Calculated properties

compound	space group	system	theory	remark	result
NbRhPt	Cmcm	-	r2SCAN meta-GGA	-	density of states at the Fermi level with spin-orbit coupling 0.74 per eV per atom; spin-orbit-corrected cohesive energy E_coh 6.22 eV per atom
C12H36Br2P4Tc	I-42m	at 2 GPa	r2SCAN+rVV10	-	net spin moment 0.02 μ_B/atom
1:2 ordered perovskite Ba3MgNb2O9	-	F substitutional on O (F_{O}), site 6i at 0.17 0.83 0.67	r2SCAN with HSE06 band edges	further charges may be stable	zero-phonon line for hole capture in charge state 0 3.81 eV; lattice relaxation energy for hole capture by the 0 charge state 0.88 eV; mean phonon energy E_ph for capture of a hole by the 0 charge state 78 meV; Huang–Rhys factor (lower bound) for hole capture in the 0 charge state 11.4; classical nonradiative hole-trapping barrier (defect charge 0 before capture) 2.42 eV; emission peak energy for radiative hole capture in charge state 0 2.92 eV
ScGaO3	C2/c	-	r2SCAN meta-GGA	-	mean linear expansion coefficient α at 200 K 2.9 ppm/K; mean linear expansion coefficient α at 300 K 4.4 ppm/K; mean linear expansion coefficient α at 400 K 5.2 ppm/K; mean linear expansion coefficient α at 500 K 5.6 ppm/K; mean linear expansion coefficient α at 700 K 6.1 ppm/K; mean linear expansion coefficient α at 1000 K 6.3 ppm/K
Sc3InO	Pm-3m	+1.5% uniaxial strain along [111], other dimensions held	HSE06 hybrid DFT	-	electronic density of states near the Fermi level (within about 0.2 eV) 0.518 states/eV per atom
Nb5N6	P63/mcm	-	r2SCAN meta-GGA	-	calculated band-gap energy 0.00 eV
NiRu2IrAl4	R-3m	-	r2SCAN meta-GGA	-	3d orbital population per Ni atom (occupied states) 8.9; occupied Ni 3d band centre relative to E_F -2.34 eV; 4d orbital population per Ru atom (occupied states) 7.7; occupied Ru 4d band centre relative to E_F -2.56 eV; 5d orbital population per Ir atom (occupied states) 8.2; occupied Ir 5d band centre relative to E_F -3.47 eV
FeO4	I-42m	-	rev-vdW-DF2	-	polycrystalline shear modulus in the Voigt-Reuss-Hill approximation 5.28 GPa; Young's modulus (Voigt–Reuss–Hill average) 13.94 GPa; elastic stiffness coefficient c11 27.54 GPa; elastic stiffness coefficient c12 1.78 GPa; elastic stiffness coefficient c13 8.04 GPa
LiAcPt2Sn2	P-3m1	119Sn Mössbauer resonance	r2SCAN meta-GGA	-	δ_IS (Sn, rel. to CaSnO3 or SnO2) 1.74 mm/s; electric quadrupole splitting at the tin nucleus -0.85 mm/s; electric field gradient V_zz at Sn 10.3 ×10²¹ V/m²; asymmetry parameter of the electric field gradient at Sn 0.00
SrGeRuO5	C2/c	at 600 K	r2SCAN meta-GGA	-	third- to second-order force ratio F_3/F_2 in percent at classical thermal displacements 22; Γ_4ph as a percentage of Γ_total for heat-carrying phonons 13; percentage of lattice thermal conductivity from wave-like tunnelling 20
LiBaCeCl6	P-31c	-	HSE06 hybrid DFT	-	calculated band-gap energy 4.83 eV
Ga4AlP4Sb	Imm2	-3% biaxial strain in the (001) plane, other dimensions held	HSE06 hybrid DFT	-	lowest Γ-point phonon frequency excluding acoustic modes (imaginary reported as negative) 61.80 1/cm